crystal	symmetry	method	result
tetragonal Ta2MoIr	P4/mmm	PBEsol	unit-cell volume 64.43 Å³; number of formula units Z 1
hexagonal AgCu	P63/mmc	BEEF-vdW	volume of the unit cell (4 atoms) 71.91 Å³; volume per atom 17.98 Å³
hexagonal NbOsSb	P-62m	r2SCAN	unit cell volume (Z = 3) 162.3 Å³
trigonal GeBi2Sb2Te7	P-3m1	LDA	unit-cell volume (Z = 1) 369.2 Å³; volume per atom 30.77 Å³
orthorhombic Ti3NbSi2	Cmcm	r2SCAN	cell volume V 375.0 Å³; number of formula units Z 4
tetragonal NaYBi	I4/mmm	MACE-MPA-0 (machine-learned potential)	cell volume 347.1 Å³; number of atoms in the cell 12
orthorhombic Ta2VO7	Cmmm	r2SCAN+U+rVV10	unit cell volume (Z = 2) 247.6 Å³
KF	Fm-3m	r2SCAN	volume of the unit cell 150.0 Å³; number of formula units Z 4
tetragonal Ca2TiRuO6	I4/m	PBE	cell volume V (20 atoms) 231.2 Å³
NiAs-type RhBi	-	r2SCAN	unit cell volume 84.08 Å³; number of formula units Z 2
orthorhombic VCoGe	Pnma	r2SCAN	unit cell volume 155.6 Å³; number of atoms in the cell 12; volume per atom 12.97 Å³
Ta3NbW5	Imm2	r2SCAN+D3(BJ)-ATM	conventional cell volume (18 atoms) 298.5 Å³
orthorhombic LaMg5Ga2	Immm	r2SCAN	cell volume 368.8 Å³; number of atoms in the cell 16; volume per atom 23.05 Å³
rhombohedral PbZn3Te4	R3m	PET-OMAD-S (machine-learned potential)	cell volume V (hexagonal axes, 24 atoms) 758.4 Å³
CBrN	P4/nmm	r2SCAN+rVV10	conventional cell volume (6 atoms) 132.0 Å³
monoclinic Ca4Cu3AuGa2	Cm	MS0	unit cell volume (20 atoms) 425.2 Å³